Calculated properties

formula & space group & functional & result \\
\hline
CrSe2 & #160 & r²SCAN+rVV10 & electron DOS mass m_de 3.5 m_0; effective density of states in the conduction band at 300 K 1.6e+20 per cm³; energy separation to the next conduction band of the same spin 0.03 eV; effective mass (holes) 0.88 m_0; m*_DOS,h 2.3 m_0; N_v at 300 K 8.5e+19 per cm³ \\
Na2Cu3Ge4O12 & P-1 & DFT-r2SCAN & electron DOS mass m_de 2.8 m_0; effective density of states in the conduction band at 300 K 1.2e+20 per cm³; energy separation to the next conduction band of the same spin 0.35 eV; separation between the spin-up and spin-down conduction band minima 0.09 eV; effective mass (holes) 4.4 m_0; m*_DOS,h 4.9 m_0 \\